1. Ca4MgSe5 in R-3m: r²SCAN+rVV10 formation energy -2.15 eV per atom
2. Ni5CuSb2 in R3m, R3m configuration, 25% heteroatomic pairs: optPBE-vdW (remark: doubtful: it includes the strain energy of another functional's geometry) formation energy 0.02 eV per atom